{"formula": "Ba1 K2 Se4 Zn2", "sg": "C2/m, no. 12", "xc": "r²SCAN+rVV10", "⟨V_Bader⟩(K) [Å³]": 22.2, "⟨V_Bader⟩(Ba) [Å³]": 27.4, "⟨V_Bader⟩(Zn) [Å³]": 14.9, "⟨V_Bader⟩(Se) [Å³]": 39.5}
{"formula": "uranium rhodium germanium", "sg": "Pnma, no. 62", "xc": "r²SCAN", "⟨V_Bader⟩(U) [Å³]": 20.1, "⟨V_Bader⟩(Rh) [Å³]": 19.5, "⟨V_Bader⟩(Ge) [Å³]": 17.4}
{"formula": "I8 In2 U1", "sg": "C2/m, no. 12", "xc": "r²SCAN+rVV10", "⟨V_Bader⟩(In) [Å³]": 26.2, "⟨V_Bader⟩(U) [Å³]": 22.3, "⟨V_Bader⟩(I) [Å³]": 51.3}
{"formula": "Cs1 Pd2 Te3", "sg": "P-3m1, no. 164", "xc": "r²SCAN+rVV10", "⟨V_Bader⟩(Cs) [Å³]": 39.0, "⟨V_Bader⟩(Pd) [Å³]": 20.8, "⟨V_Bader⟩(Te) [Å³]": 38.5}
{"formula": "Cl1 H1 I1 La1", "sg": "P63mc, no. 186", "xc": "r²SCAN+rVV10", "⟨V_Bader⟩(La) [Å³]": 20.4, "⟨V_Bader⟩(H) [Å³]": 8.8, "⟨V_Bader⟩(I) [Å³]": 43.6, "⟨V_Bader⟩(Cl) [Å³]": 31.5}
{"formula": "CsTbS2", "sg": "R-3m", "xc": "r²SCAN+rVV10", "⟨V_Bader⟩(Cs) [Å³]": 35.0, "⟨V_Bader⟩(Tb) [Å³]": 16.4, "⟨V_Bader⟩(S) [Å³]": 32.0}
{"formula": "C6H6KNaO7", "sg": "P-1, no. 2", "xc": "r²SCAN+rVV10", "⟨V_Bader⟩(K) [Å³]": 19.6, "⟨V_Bader⟩(Na) [Å³]": 8.3, "⟨V_Bader⟩(H) [Å³]": 4.9, "⟨V_Bader⟩(C) [Å³]": 5.9, "⟨V_Bader⟩(O) [Å³]": 16.9}
{"formula": "CrTiO4(SO4)", "sg": "P1", "xc": "r²SCAN", "⟨V_Bader⟩(Cr) [Å³]": 7.4, "⟨V_Bader⟩(Ti) [Å³]": 6.9, "⟨V_Bader⟩(S) [Å³]": 3.5, "⟨V_Bader⟩(O) [Å³]": 16.4}
{"formula": "V2Ni3Si", "sg": "R-3m", "xc": "r²SCAN", "⟨V_Bader⟩(V) [Å³]": 10.6, "⟨V_Bader⟩(Ni) [Å³]": 12.4, "⟨V_Bader⟩(Si) [Å³]": 12.2}
{"formula": "Na1 O7 Rb2 U2", "sg": "Cmcm, no. 63", "xc": "r²SCAN+U", "⟨V_Bader⟩(Rb) [Å³]": 26.1, "⟨V_Bader⟩(Na) [Å³]": 10.3, "⟨V_Bader⟩(U) [Å³]": 14.8, "⟨V_Bader⟩(O) [Å³]": 16.7}
{"formula": "Mn1 Ni2 V1", "sg": "P4/mmm, no. 123", "xc": "r²SCAN", "⟨V_Bader⟩(V) [Å³]": 9.9, "⟨V_Bader⟩(Mn) [Å³]": 11.3, "⟨V_Bader⟩(Ni) [Å³]": 12.8}
{"formula": "Ca1 Cu1 Ir1 Si2", "sg": "I-4m2, no. 119", "xc": "r²SCAN", "⟨V_Bader⟩(Ca) [Å³]": 12.7, "⟨V_Bader⟩(Ir) [Å³]": 24.6, "⟨V_Bader⟩(Cu) [Å³]": 13.8, "⟨V_Bader⟩(Si) [Å³]": 15.5}